Calculated properties

Task: estimate the MACE-MPA-0 (machine-learned potential) result for LaScOTe2 (P4/nmm).
Answer: arithmetic mean of the Voigt and Reuss shear moduli 26.64 GPa, Young's modulus E in the Hill approximation 67.99 GPa, C11 100.8 GPa, C12 48.59 GPa, C13 28.98 GPa and C33 62.06 GPa

Task: estimate the PET-MAD-S 1.6 (machine-learned potential) result for Cu₂HgSnS₃Te (Cm).
Answer: arithmetic mean of the Voigt and Reuss shear moduli 21.17 GPa, Young's modulus E in the Hill approximation 56.95 GPa, highest phonon frequency at q = 0 for the cell used in the calculation 313.1 1/cm, ν (Hill average) 0.345, longitudinal sound velocity v_l (polycrystalline) 3.877 km/s and polycrystalline transverse sound velocity 1.885 km/s

Q: What does PET-OMAD-S (machine-learned potential) give for TaWCr2 (Fm-3m)?
A: The arithmetic mean of the Voigt and Reuss shear moduli is 91.64 GPa, the Young's modulus E in the Hill approximation is 244.4 GPa, the C11 is 425.1 GPa, the C12 is 154.2 GPa, the C44 is 70.22 GPa and the ν (Hill average) is 0.333.

Q: What does PET-OMat-S (machine-learned potential) give for Hf₃Zr₃PtSb₂ (P6̄2m)?
A: The arithmetic mean of the Voigt and Reuss shear moduli is 46.08 GPa, the Young's modulus E in the Hill approximation is 122.4 GPa, the C11 is 186.1 GPa, the C12 is 80.78 GPa, the C13 is 102.6 GPa and the C33 is 131.1 GPa.

Q: What does DFT (LDA) give for ordered LaSb₀.₂₅As₀.₇₅ (Pm3̄m)?
A: The arithmetic mean of the Voigt and Reuss shear moduli is 40.17 GPa, the Young's modulus E in the Hill approximation is 101.4 GPa, the highest phonon frequency at q = 0 for the cell used in the calculation is 173.4 1/cm, the enthalpy of mixing ΔH_mix from the Fm3̄m end members LaSb and LaAs is 36.76 meV atom⁻¹, the ν (Hill average) is 0.262 and the longitudinal sound velocity v_l (polycrystalline) is 4.406 km/s.

Q: What does PET-OMat-S (machine-learned potential) give for MoNiSn (P63/mmc)?
A: The arithmetic mean of the Voigt and Reuss shear moduli is 53.09 GPa, the Young's modulus E in the Hill approximation is 143.6 GPa, the C11 is 235.2 GPa, the C12 is 144.5 GPa, the C13 is 113.0 GPa and the C33 is 247.1 GPa.

Task: estimate the DFT-r2SCAN result for ordered HgSe₀.₂₅S₀.₇₅ (Cm).
Answer: arithmetic mean of the Voigt and Reuss shear moduli 13.91 GPa, Young's modulus E in the Hill approximation 38.49 GPa, enthalpy of mixing ΔH_mix from the P63mc end members HgSe and HgS 4.457 meV atom⁻¹, ν (Hill average) 0.383, longitudinal sound velocity v_l (polycrystalline) 3.122 km/s and polycrystalline transverse sound velocity 1.358 km/s

Q: What does MACE-MPA-0 (machine-learned potential) give for MgScZr (P4/nmm)?
A: The arithmetic mean of the Voigt and Reuss shear moduli is 28.03 GPa, the Young's modulus E in the Hill approximation is 70.50 GPa, the C11 is 107.9 GPa, the C12 is 4.13 GPa, the C13 is 38.77 GPa and the C33 is 59.41 GPa.

Task: estimate the PET-OMAD-S (machine-learned potential) result for Sc₂Se₃ (P2₁/m).
Answer: arithmetic mean of the Voigt and Reuss shear moduli 23.01 GPa, Young's modulus E in the Hill approximation 57.10 GPa, ν (Hill average) 0.241, longitudinal sound velocity v_l (polycrystalline) 3.834 km/s, polycrystalline transverse sound velocity 2.240 km/s and Debye temperature from elastic wave velocities 257.6 K

Task: estimate the PET-MAD-S 1.6 (machine-learned potential) result for CuCd2GaTe4 (I-42m).
Answer: arithmetic mean of the Voigt and Reuss shear moduli 17.78 GPa, Young's modulus E in the Hill approximation 47.02 GPa, C11 57.67 GPa, C12 35.37 GPa, C13 37.46 GPa and C33 60.28 GPa

Task: estimate the PET-OMAD-S (machine-learned potential) result for ordered AlP₀.₈Sb₀.₂ (I4̄).
Answer: arithmetic mean of the Voigt and Reuss shear moduli 39.51 GPa, Young's modulus E in the Hill approximation 100.8 GPa, C11 119.1 GPa, C12 48.28 GPa, C13 57.23 GPa and C33 111.2 GPa

Q: What does DFT-PBEsol give for Sr₂LuAsO₆ (C2/m)?
A: The arithmetic mean of the Voigt and Reuss shear moduli is 55.00 GPa, the Young's modulus E in the Hill approximation is 148.0 GPa, the ν (Hill average) is 0.346, the longitudinal sound velocity v_l (polycrystalline) is 5.829 km/s and the polycrystalline transverse sound velocity is 2.830 km/s.

Q: What does MACE-MPA-0 (machine-learned potential) give for ScMoB₂ (Amm2)?
A: The arithmetic mean of the Voigt and Reuss shear moduli is 119.9 GPa, the Young's modulus E in the Hill approximation is 300.2 GPa, the ν (Hill average) is 0.251, the longitudinal sound velocity v_l (polycrystalline) is 7.865 km/s, the polycrystalline transverse sound velocity is 4.533 km/s and the Debye temperature from elastic wave velocities is 662.7 K.

Q: What does PET-OMat-S (machine-learned potential) give for CoCu₈ (I4/mmm)?
A: The arithmetic mean of the Voigt and Reuss shear moduli is 53.00 GPa, the Young's modulus E in the Hill approximation is 141.9 GPa, the C11 is 235.5 GPa, the C12 is 76.02 GPa, the C13 is 129.2 GPa and the C33 is 183.2 GPa.

Q: What does SevenNet-l3i5 (machine-learned potential) give for Zr2PdSi2 (P4/mbm)?
A: The arithmetic mean of the Voigt and Reuss shear moduli is 62.97 GPa, the Young's modulus E in the Hill approximation is 164.1 GPa, the C11 is 195.8 GPa, the C12 is 108.6 GPa, the C13 is 109.0 GPa and the C33 is 206.4 GPa.

Q: What does PET-MAD-S 1.6 (machine-learned potential) give for ordered CdSe₀.₂Te₀.₈ (I4̄)?
A: The arithmetic mean of the Voigt and Reuss shear moduli is 12.96 GPa, the Young's modulus E in the Hill approximation is 35.03 GPa, the C11 is 53.60 GPa, the C12 is 30.06 GPa, the C13 is 34.42 GPa and the C33 is 48.45 GPa.